Ag12AlSn3 (P4/mmm, No. 123) by r²SCAN → ρλ product along the least favorable axis 13.0 ×10⁻¹⁶ Ω m²
VMnPd14 (P4/mmm) by r²SCAN → ρλ product along the least favorable axis 14.3 ×10⁻¹⁶ Ω m², transport spin polarisation 14 %